First-principles data

Compound & Symmetry & Theory & Result \\
\hline
stack of two CrAgP2S6 monolayers & - & r2SCAN+rVV10 & kn 47.4 GPa/nm; interlayer sliding stiffness 11.9 GPa/nm; gap between the layers' outermost nuclei 2.84 Å \\
MgZnNI & No. 62 & r²SCAN & magnitude of e²qQ/h at the Zn site 66.0 MHz; highest nuclear quadrupole resonance frequency of zinc 19.8 MHz; nitrogen electric field gradient (Vzz) -2.43 ×10²¹ V/m²; ηQ(N) 0.90; magnitude of e²qQ/h at the N site 1.20 MHz; highest nuclear quadrupole resonance frequency of nitrogen 1.17 MHz \\
LiSr3IrO6 & No. 15 & r²SCAN & critical temperature for antiferromagnetic order 28 K; mean-field transition temperature TMF 41 K; θCW 1.0 K; bandwidth of the spin-wave dispersion 15 meV; maximum magnon velocity 5.9 km s⁻¹; slowest spin-wave velocity vsw 2.7 km s⁻¹ \\
In4N2PAs & No. 8 & HSE & electronic DOS in a window of about ±0.4 eV centered on the Fermi energy 0.092 states/eV per atom \\
Pt6ZnGa & No. 123 & r²SCAN & DOS at EF 0.75 per eV per atom \\
AgSn2Te4 & No. 166 & r2SCAN+rVV10 & mean atoms-in-molecules (AIM) basin volume for Ag 19.9 Å3; mean atoms-in-molecules (AIM) basin volume for Sn 22.2 Å3; mean atoms-in-molecules (AIM) basin volume for Te 35.5 Å3 \\
Ba2InAlTe5 & No. 36 & r2SCAN+rVV10 & modulus of rigidity 16.5 GPa; Young modulus 42.4 GPa; lateral contraction ratio ν 0.28; ρ_calc 5.53 g/cm³; K 31.7 GPa; universal anisotropy factor AU 0.43 \\
BaSr2Pt7B2 & No. 166 & r²SCAN & spectral reflectance R(λ) at 450 nm 48 %; spectral reflectance R(λ) at 550 nm 51 %; spectral reflectance R(λ) at 633 nm 58 %; spectral reflectance R(λ) at 650 nm 60 % \\
CeTe & Pm-3m & r2SCAN+rVV10 & wavelength of the dip in reflectivity 670 nm; reflectance at the local minimum of the reflection spectrum 24 % \\
SiO2(100) [I-42d]/AgAlTe2(110) interface & - & r2SCAN+rVV10 & smallest cross-interface atomic separation 1.68 Å \\
chalcopyrite ZnSnP2 & I-42d & r²SCAN & F_vib(50 K) 40 meV atom⁻¹; F_vib(100 K) 37 meV atom⁻¹; F_vib(200 K) 21 meV atom⁻¹; F_vib(298 K) -4 meV atom⁻¹; F_vib(600 K) -124 meV atom⁻¹; F_vib(1000 K) -341 meV atom⁻¹ \\
TiVMo2 & No. 216 & r²SCAN & ε′(633 nm) 1.7; imaginary part of the dielectric function at 633 nm 27 \\
Dy3Mn3Ga2Si & P-62m & r²SCAN & modulus of rigidity 54.3 GPa; Young modulus 132 GPa; lateral contraction ratio ν 0.22; ρ_calc 7.59 g/cm³; K 77.9 GPa; universal anisotropy factor AU 0.53 \\
Ga4AsBi3 & No. 121 & HSE & cell volume per atom 29 Å³ per atom \\
KFe4(PO4)3 & No. 14 & r2SCAN+U & mean atoms-in-molecules (AIM) basin volume for K 20.0 Å3; mean atoms-in-molecules (AIM) basin volume for Fe 10.4 Å3; mean atoms-in-molecules (AIM) basin volume for P 2.8 Å3; mean atoms-in-molecules (AIM) basin volume for O 15.0 Å3 \\
Ca4PuTe5 & No. 139 & r2SCAN+rVV10 & formation energy per atom -1.8 eV atom⁻¹ \\